Computed values

## ScTiPd4Al2 in #123
r2SCAN meta-GGA results
distance to the convex hull: 0.0 meV/atom
cohesive energy: 4.92 eV atom⁻¹
electronic density of states at the Fermi level N(E_F): 0.53 per eV per atom
bare electronic specific heat coefficient γ: 10.00 mJ/(mol K²)
D_calc: 7.69 g/cm3

## TbFe5P3 in #62
r2SCAN meta-GGA results
distance to the convex hull: 16 meV/atom
electronic density of states at the Fermi level N(E_F): 0.46 per eV per atom
bare electronic specific heat coefficient γ: 9.81 mJ/(mol K²)
D_calc: 7.35 g/cm3
M_tot (excl. 4f): 0.00 μB per formula unit

## trigonal strontium digermanide (SrGe2)
r2SCAN, harmonic, at constant volume results
isochoric heat capacity at 298 K from r2SCAN harmonic lattice dynamics: 71.7 J/(mol K)

## trizinc divanadate (Zn3V2O8) in #64
r2SCAN, harmonic results
ω_upper/ω_lower of the lowest phonon gap (r2SCAN, 1 if none): 1.29
phonon zero-point energy computed with the r2SCAN functional: 68.9 meV/atom
vibrational contribution to the entropy at 298 K using the r²SCAN functional: 255 J/(mol K)

## Sc6NbAl3 in P21/m
r2SCAN meta-GGA results
distance to the convex hull: 87 meV/atom
cohesive energy: 4.39 eV atom⁻¹
electronic density of states at the Fermi level N(E_F): 0.82 per eV per atom
bare electronic specific heat coefficient γ: 19.4 mJ/(mol K²)
D_calc: 3.56 g/cm3

## La2Sn3 in #127
r2SCAN meta-GGA results
distance to the convex hull: 45 meV/atom
cohesive energy: 4.32 eV atom⁻¹
electronic density of states at the Fermi level N(E_F): 0.45 per eV per atom
bare electronic specific heat coefficient γ: 5.35 mJ/(mol K²)
D_calc: 6.83 g/cm3
formation enthalpy with spin-orbit coupling: -0.795 eV atom⁻¹

## TiNbN in #129
PBEsol+DMFT results
linear specific heat coefficient γ: 3.363 mJ/(mol K²)

## Tl2BaPaSe4 in #10
r2SCAN+rVV10 results
distance to the convex hull: 71 meV/atom
cohesive energy: 4.43 eV atom⁻¹
electronic density of states at the Fermi level N(E_F): 0.21 per eV per atom
bare electronic specific heat coefficient γ: 4.00 mJ/(mol K²)
D_calc: 7.03 g/cm3
formation enthalpy with spin-orbit coupling: -1.319 eV atom⁻¹

## Zr3Mn in Immm
r2SCAN meta-GGA results
distance to the convex hull: 107 meV/atom
cohesive energy: 5.03 eV atom⁻¹
electronic density of states at the Fermi level N(E_F): 0.97 per eV per atom
bare electronic specific heat coefficient γ: 9.12 mJ/(mol K²)
D_calc: 6.38 g/cm3

## amorphous B60Si40 oxynitride with 15% N
r2SCAN+rVV10 results
remark: a learned potential made the glass
vibrational entropy at 300 K: 1.55 k_B per atom
zero-point energy per atom: 121 meV/atom

## BSi2P in #122
r2SCAN meta-GGA results
minimum optical phonon frequency ω_min at the Γ point (imaginary modes negative): 218.5 cm^-1
mean coefficient of linear thermal expansion at T = 300 K: 3.303 10⁻⁶/K
mean Gruneisen parameter ⟨γ⟩ (300 K): 0.653
heat capacity at constant pressure (300 K): 70.04 J/(mol K)
third-law entropy at 298.15 K: 56.80 J/(mol K)

## ZrWFe2 in #123
PBEsol+DMFT results
linear specific heat coefficient γ: 36.372 mJ/(mol K²)

## TiAlB4 in #191, -3% (11-20) biaxial strain
PBEsol+DMFT results
linear specific heat coefficient γ: 2.910 mJ/(mol K²)

## wurtzite-stannite Cu2MgSiSe4
r2SCAN meta-GGA results
S_vib at 50 K: 36.8 J/(mol K)
S_vib at 100 K: 100.0 J/(mol K)
S_vib at 200 K: 202.4 J/(mol K)
S_vib at 298 K: 273.6 J/(mol K)
S_vib at 600 K: 406.4 J/(mol K)
S_vib at 1000 K: 507.2 J/(mol K)

## CaLa2Zn in #99
r2SCAN meta-GGA results
distance to the convex hull: 59 meV/atom
cohesive energy: 2.98 eV atom⁻¹
electronic density of states at the Fermi level N(E_F): 1.02 per eV per atom
bare electronic specific heat coefficient γ: 9.64 mJ/(mol K²)
D_calc: 4.91 g/cm3

## CaLa5In4 in #123
r2SCAN meta-GGA results
distance to the convex hull: 94 meV/atom
cohesive energy: 3.63 eV atom⁻¹
electronic density of states at the Fermi level N(E_F): 0.78 per eV per atom
bare electronic specific heat coefficient γ: 18.4 mJ/(mol K²)
D_calc: 6.03 g/cm3

## Ta2Mn3Os in R-3m
r2SCAN meta-GGA results
distance to the convex hull: 29 meV/atom
cohesive energy: 5.81 eV atom⁻¹
electronic density of states at the Fermi level N(E_F): 0.83 per eV per atom
bare electronic specific heat coefficient γ: 11.70 mJ/(mol K²)
D_calc: 13.78 g/cm3
formation enthalpy with spin-orbit coupling: -0.199 eV atom⁻¹

## MoW2N3 in #155
PBEsol+DMFT results
linear specific heat coefficient γ: 7.686 mJ/(mol K²)

## Sr2Cu6P5 in #139
r2SCAN meta-GGA results
distance to the convex hull: 13 meV/atom
cohesive energy: 3.91 eV atom⁻¹
electronic density of states at the Fermi level N(E_F): 0.19 per eV per atom
bare electronic specific heat coefficient γ: 5.7 mJ/(mol K²)
D_calc: 5.75 g/cm3

## AgPd(SO4)2 in #12
r2SCAN meta-GGA results
S_vib at 50 K: 30 J/(mol K)
S_vib at 100 K: 82 J/(mol K)
S_vib at 200 K: 172 J/(mol K)
S_vib at 298 K: 245 J/(mol K)
S_vib at 600 K: 408 J/(mol K)
S_vib at 1000 K: 548 J/(mol K)

## calcite-type AlBO3 in R-3c
a learned potential, quasi-harmonic to first order, at constant pressure, without any electrons' part, on a structure that the potential relaxed and DFT didn't results
heat capacity at constant pressure at 300 K by a learned potential: 69.0 J/(mol K)

## Y5Cu4In in #123
r2SCAN meta-GGA results
distance to the convex hull: 35 meV/atom
cohesive energy: 4.15 eV atom⁻¹
electronic density of states at the Fermi level N(E_F): 0.64 per eV per atom
bare electronic specific heat coefficient γ: 15.0 mJ/(mol K²)
D_calc: 6.16 g/cm3

## BaP8 in #2
r2SCAN meta-GGA results
heat capacity C_v at 50 K: 45.0 J/(mol K)
heat capacity C_v at 100 K: 98.1 J/(mol K)
heat capacity C_v at 200 K: 162.9 J/(mol K)
heat capacity C_v at 298 K: 191.7 J/(mol K)
heat capacity C_v at 600 K: 215.1 J/(mol K)
heat capacity C_v at 1000 K: 221.4 J/(mol K)

## Ti2ZnIn in #139
r2SCAN meta-GGA results
distance to the convex hull: 0.0 meV/atom
cohesive energy: 3.59 eV atom⁻¹
electronic density of states at the Fermi level N(E_F): 0.27 per eV per atom
bare electronic specific heat coefficient γ: 2.52 mJ/(mol K²)
D_calc: 6.61 g/cm3